Simulation summary

| crystal | symmetry | method | remark | result |
|---|---|---|---|---|
| CaLaNa6Te2 | P4/nmm | r2SCAN | - | unit cell volume 744.0 Å³; number of atoms in the cell 20; volume per atom 37.20 Å³ |
| Ba2In4GaAl3 | P-4m2 | r2SCAN | - | conventional cell volume (10 atoms) 266.7 Å³ |
| MoNa3O4 | Pmn2_1 | r2SCAN+U+rVV10 | - | volume of the conventional unit cell (16 atoms) 224.0 Å³; volume per atom 14.00 Å³ |
| T2-Al2C2Mg | - | r2SCAN+rVV10 | - | unit cell volume 56.50 Å³; number of atoms in the cell 5; volume per atom 11.30 Å³ |
| Cu5Pt2Rh | I4/mmm | HSE06 | - | unit cell volume 208.8 Å³; number of atoms in the cell 16; volume per atom 13.05 Å³ |
| MnNbO4 | I-4m2 | PET-OMat-S (machine-learned potential) | doubtful: it relaxed to a cell whose proportions differ from the given one's by over 8% | unit cell volume 155.7 Å³; number of formula units Z 2 |
| Al3InN2PAs | P1 | r2SCANh | - | unit cell volume (Z = 1) 129.0 Å³ |
| Ge10Y11 | I4/mmm | r2SCAN | - | unit cell volume 1966 Å³; number of formula units Z 4 |